When In substituting for Pd (site 4 of 5) in TaFePd14 in P4/mmm (1 in 28) is calculated with HSE06, the substitution energy is -0.85 eV.
We ran PBEsol on an Y-for-Sc substitution (site 3 of 3) in Sc<sub>5</sub>S<sub>6</sub> in C2/m (1 of 15 replaced) and found that its substitution energy is -0.11 eV.
We ran r2SCAN+rVV10 on Zr substituting for W in WTi2VC4 in P-1 (1 in 4) (remark: doubtful: it includes the strain energy of another functional's geometry) and found that its substitution energy is -1.09 eV.
When a S-for-Br substitution in HPbSeBr in C2/m (1 of 6 replaced) is calculated with r2SCAN (remark: doubtful: it includes the strain energy of another functional's geometry), the substitution energy is 2.18 eV.
When a Co substitutional (11-fold site) in ω-Ti (1 of 36 replaced) is calculated with PBEsol, the substitution energy is -0.05 eV.
We ran PBEsol on a Pt-for-Pd substitution (site 3 of 3) in La<sub>2</sub>Pd<sub>4</sub>InSi<sub>3</sub> in P-4m2 (1 of 16 replaced) and found that its substitution energy is -0.46 eV.
We ran PET-MAD-S 1.6 (machine-learned potential) on a Bi-for-Te substitution (site 1 of 2) in Cd<sub>7</sub>S<sub>2</sub>Se<sub>3</sub>Te<sub>2</sub> in Cm (1 of 6 replaced) and found that its substitution energy is 1.89 eV.
We ran SCAN+rVV10 on a Mg-for-Tl substitution in Fr<sub>2</sub>AgTlI<sub>6</sub> in Fm-3m (1 of 4 replaced) (remark: doubtful: it includes the strain energy of another functional's geometry) and found that its substitution energy is -1.69 eV.
We ran PBEsol on a Sb-for-Se substitution (site 2 of 3) in Ba<sub>6</sub>SSe<sub>5</sub> in C2/m (1 of 20 replaced) and found that its substitution energy is 3.36 eV.
When a Pb-for-Mg substitution in MgLaNi<sub>2</sub>As<sub>2</sub> in C2/m (1 of 4 replaced) is calculated with r2SCAN, the substitution energy is 2.52 eV.
When an Al-for-Si substitution in Ti<sub>3</sub>Si in Cmcm (1 of 8 replaced) is calculated with PBEsol, the substitution energy is 1.03 eV.
We ran vdW-DF3-opt1 on a W-for-Pd substitution in NiAs-type PdTe (1 of 16 replaced) and found that its substitution energy is 2.15 eV.
We ran LDA on Mn substituting for V in wolframite-type InVO4 in P2/c (1 in 4) and found that its substitution energy is 3.83 eV.
We ran r2SCAN on a S-for-As substitution (site 4 of 7) in Ga<sub>4</sub>Al<sub>3</sub>As<sub>7</sub> in Imm2 (1 of 14 replaced) and found that its substitution energy is 0.67 eV.
We ran PET-MAD-S 1.6 (machine-learned potential) on a Cl-for-Se substitution in a sheet of ordered PdTeSe<sub>0.5</sub>S<sub>0.5</sub> (1 of 4 replaced) (remark: doubtful: it includes the strain energy of another functional's geometry) and found that its substitution energy is -0.44 eV.
When a Bi-for-Si substitution (next to 5 Ir and 4 Ta) in TaIrSi in P2<sub>1</sub>/m (1 of 12 replaced) is calculated with PET-MAD-S 1.6 (machine-learned potential), the substitution energy is 4.84 eV.
We ran r2SCAN+D3(BJ) on an I-for-S substitution (site 7 of 8) in TiSn<sub>3</sub>S<sub>8</sub> in P3m1 (1 of 24 replaced) and found that its substitution energy is 0.82 eV.
We ran MACE-MPA-0 (machine-learned potential) on a Ta-for-Nb substitution in NbW<sub>6</sub>Mo in P4/mmm (1 of 4 replaced) and found that its substitution energy is -0.12 eV.
When Mo substituting for Ta in TiTaNbRh in F-43m (1 in 8) is calculated with SCAN+rVV10 (remark: doubtful: it includes the strain energy of another functional's geometry), the substitution energy is 0.30 eV.
We ran r2SCAN on Ag substituting for Si in HfGe2SiO8 in Pm (1 in 4) and found that its substitution energy is 9.24 eV.
When a Sn-for-Ga substitution in GeGa<sub>2</sub>O<sub>4</sub> in Ama2 (1 of 12 replaced) is calculated with HSE06, the substitution energy is 2.76 eV.
We ran r2SCAN+rVV10 on a Cr-for-Nb substitution in NbPt<sub>2</sub> in Immm (1 of 9 replaced) (remark: doubtful: it includes the strain energy of another functional's geometry) and found that its substitution energy is 1.44 eV.
When an Al-for-Zn substitution in ordered Mg<sub>0.25</sub>Cd<sub>0.25</sub>Zn<sub>0.5</sub>Te in Amm2 (1 of 8 replaced) is calculated with PBEsol (remark: doubtful), the substitution energy is 1.03 eV.
When an As-for-Se substitution (site 3 of 5) in ordered GeS<sub>0.125</sub>Se<sub>0.875</sub> in Pm (1 of 14 replaced) is calculated with PET-OMAD-S (machine-learned potential) (remark: doubtful: it includes the strain energy of another functional's geometry), the substitution energy is 0.79 eV.
When a N-for-C substitution (next to 3 Ta and 3 Ti) in Ti<sub>2</sub>TaAlC<sub>2</sub> in P-3m1 (1 of 16 replaced) is calculated with PET-MAD-S 1.6 (machine-learned potential), the substitution energy is -1.17 eV.
When a Bi-for-As substitution in CaIn<sub>2</sub>As<sub>2</sub>O<sub>7</sub> in R32 (1 of 6 replaced) is calculated with LDA (remark: doubtful: it includes the strain energy of another functional's geometry), the substitution energy is -0.22 eV.
When a Ga-for-Rh substitution in Ti<sub>2</sub>Rh in I4/mmm (1 of 9 replaced) is calculated with r2SCAN+SOC (remark: doubtful: it includes the strain energy of another functional's geometry), the substitution energy is 1.30 eV.
When a Ru-for-Nb substitution in Cr3Si-type Nb<sub>3</sub>Si (1 of 24 replaced) is calculated with r2SCAN, the substitution energy is -0.84 eV.
We ran r2SCAN on Ru substituting for Ir in Sr5Ir3O12 in P-62m (1 in 6) (remark: doubtful: the cells may be in different spin or electronic states, so their differences needn't come from the stated change) and found that its substitution energy is -1.88 eV.
When a W-for-Nb substitution (site 3 of 3) in 4Ha-NbSe<sub>2</sub> (1 of 12 replaced) is calculated with PET-MAD-S 1.6 (machine-learned potential) (remark: doubtful: it includes the strain energy of another functional's geometry), the substitution energy is 1.14 eV.
When Ga substituting for Sn in A15 Nb3Sn in Pm-3n (1 in 8) is calculated with HSE06, the substitution energy is 0.15 eV.
When Cd substituting for Tl in PdAgTl2Cl6 in I4/m (1 in 6) is calculated with vdW-DF-C09 (remark: doubtful: it includes the strain energy of another functional's geometry), the substitution energy is 0.41 eV.